Interstitial O (O_i) in cubic La2O3 (Ia-3) was studied in r2SCAN with HSE06 band edges, where its transition level below conduction band (+2/+1) equals 4.84 eV, its transition level above valence band (+1/0) equals 0.38 eV, its transition level below conduction band (+1/0) equals 4.55 eV, its transition level above valence band (0/-2) equals 1.48 eV and its transition level below conduction band (0/-2) equals 3.44 eV.
Mo(110)/cubic ZrO2(111) was studied in r2SCAN+rVV10, where its shortest distance across equals 2.10 Å and its interface dipole equals 0.559 eV.
Within r2SCAN+rVV10, LaBi(100)/ZnSe(110) is found to have a shortest distance across of 2.81 Å and an interface dipole of -0.79 eV.
Within r2SCAN+SOC, LaAu4In2 (I4/mmm) is found to have a volume of 21 Å³ per atom.
Zr2VCo2Cu (P21/m) was studied in PBEsol, where its energy of formation equals -0.3 eV per atom.
MnIn(BO3)2 (P-1) was studied in r2SCAN+U, where its field gradient Vzz (Mn) equals -4.84 ×10²¹ V/m², its field gradient's asymmetry (Mn) equals 0.16, its quadrupole coupling size (Mn) equals 38.6 MHz, its highest NQR line (Mn) equals 11.5 MHz, its field gradient Vzz (In) equals -10.0 ×10²¹ V/m² and its field gradient's asymmetry (In) equals 0.19.
The O vacancy (V_O) in MgO (Fm-3m) was studied in HSE06 (remark: further charges may be stable), where its zero phonon line (hole capture at charge 0) equals 3.77 eV, its relaxation energy (hole capture at charge 0) equals 1.23 eV, its mean phonon energy (hole capture at charge 0) equals 69 meV, its lower bound on the Huang Rhys factor (hole capture at charge 0) equals 17.9, its classical barrier to nonradiative capture (hole capture at charge 0) equals 1.31 eV and its emission peak if radiative (hole capture at charge 0) equals 2.54 eV.
Within r2SCAN, TbNi9In2 (P4/mbm) is found to have an electrons per atom (filled shells, In 5p) of 2.5 and a band centre from the Fermi level (filled shells, In 5p) of -3.98 eV.
MgAu3In (Cm) was studied in r2SCAN, where its unscreened plasma energy of free electrons equals 6.53 eV, its least unscreened plasma energy over polarisations equals 6.10 eV, its plasmonic quality −ε1/ε2 at 633 nm equals 0.98, its sunlight absorbed by an opaque piece equals 24 %, its daylight through a 10 nm film equals 19 % and its width of hyperbolic range equals 0.00 eV.
Y3CoO6 (Cmc21) was studied in r2SCAN+U and HSE06, where its largest longitudinal e equals 0.25 C/m², its largest longitudinal d equals 4.4 pC/N, its largest shear d equals 11.6 pC/N, its size of hydrostatic d equals 1.8 pC/N, its largest longitudinal g equals 33.5 mV m/N and its largest thickness coupling k2 equals 0.2 %.
Pt2Ag (I4/mmm) was studied in r2SCAN, where its resistivity from phonons at 300 K (in the basal plane) equals 15.00 μΩ cm, its resistivity from phonons at 300 K (along c) equals 24.63 μΩ cm, its electron-phonon coupling constant λ equals 0.459 and its electrons' mean free path at 300 K equals 6.165 nm.
IrO2(100)/LaRu2(110) was studied in r2SCAN+rVV10, where its work of separation equals 4.11 J/m², its shortest distance across equals 1.95 Å and its contact potential equals 3.38 eV.